r2SCAN gives a P interstitial defect (P_i) in orthorhombic Nb3Ta2 (Fmmm, no. 69) an excess volume of the cell with one added P atom over the pristine cell of 21.2 Å^3 and a change in the cell's net magnetic moment due to a single phosphorus interstitial of 0.00 μ_B.